DFT results

When the (10-10) surface of D019 WCo₃ (top layer 2 Co, then WCo) is calculated with r²SCAN, the moment within spheres of topmost atoms (Co) is 1.64 μB.